formula, space group, system, functional, remark, result
LuSb2O4Cl, "P4/mmm, tetragonal", "V_Cl^{0}, 32-atom supercell", r²SCAN+D3(BJ), -, calculated maximum bandgap in the neighbourhood of the Fermi energy 1.292 eV; calculated HOMO-LUMO gap 0.000 eV
Hf2Ta2Rh, I4/mmm, -, "r²SCAN, for the best-conducting or the mean polarisation", above a zero of ε1 at 3.60 eV that is too damped to count, lowest plasmon resonance energy (max-conductivity or avg. polarization) 20.11 eV
In5Ga4Bi2, "C2/m, monoclinic", -, r2SCAN, -, interband imaginary permittivity ε″ at 0.5 eV 131; interband imaginary permittivity ε″ at 0.75 eV 93; interband imaginary permittivity ε″ at 1 eV 74; interband imaginary permittivity ε″ at 1.25 eV 59; interband imaginary permittivity ε″ at 1.5 eV 44; interband imaginary permittivity ε″ at 2 eV 29
copper aluminum ditelluride (CuAlTe2), "I-42d, tetragonal", -, r²SCAN+rVV10, -, electron DOS mass 1.32 m_e; valence-band DOS effective mass 0.76 m_e; minimum CB to CB+1 separation ΔE_min around the CBM 0.00 eV; smallest principal value of the conduction-band effective mass tensor 0.36 m_e; heaviest principal electron mass 0.46 m_e; abs(E_c↑ − E_c↓) 0.00 eV
BaAu4In4, P42/nmc, -, r2SCAN, -, barium electric field gradient (V_zz) -5.04 ×10²¹ V/m²; EFG asymmetry (Ba) 0.00; modulus of the barium nuclear quadrupole coupling e²Qq/h 28.8 MHz; highest nuclear quadrupole resonance frequency of barium 14.4 MHz; indium electric field gradient (V_zz) 3.78 ×10²¹ V/m²; EFG asymmetry (In) 0.14
Ti2Se3, "R-3, rhombohedral", -, r2SCAN, -, 3d-projected local density of states at the Fermi level per eV per titanium atom 1.11; 4p-projected local density of states at the Fermi level per eV per selenium atom 0.076
Ag4GeO4, P-1, -, r2SCAN, -, energy separation between the two highest valence bands 0.05 eV
RbCdBe2F8, "C2/m, monoclinic", -, r2SCAN, -, heat of formation -2.87 eV atom⁻¹
Ti4Mo3(001), "C2/m, monoclinic", 10.4 Å thin film, r2SCAN, -, work function Φ 3.81 eV
Zn3ScInSe6, "R3, rhombohedral", -, SevenNet-0 (machine-learned potential), -, V/N 26.7 Å³ per atom
Ta4SnC2S, "P-6m2, hexagonal", -, mBEEF, -, V/N 14.3 Å³ per atom
Hf3Zr3S2Se10, "Cm, monoclinic", -, HSE06+D3(BJ), -, calculated minimum direct energy gap 1.167 eV
BaBiS2F, "Pmn21, orthorhombic", -, r2SCAN, -, optical dielectric constant calculated with r2SCAN 7.18
Ag2CdSiS4, Pmn21, "Cl substituting for S (site 1 of 3), 1 in 16", r2SCAN, -, lattice parameter along the a axis 7.745 Å; cell length b 7.148 Å; cell parameter along the c axis 6.625 Å; mean shortest interatomic distance from the doping site 2.126 Å; relative change in volume per atom 3.012 %
Ta2NbVN4, "Pmm2, orthorhombic", -, PBEsol+DMFT, -, largest persistent d-electron local moment in the paramagnet 0.076 Bohr magnetons; largest instantaneous d-shell moment m_inst 1.681 Bohr magnetons; m*/m_band 1.122
Hf2Si, Pnma, -, SevenNet-0 (machine-learned potential), -, V/N 19.1 Å³ per atom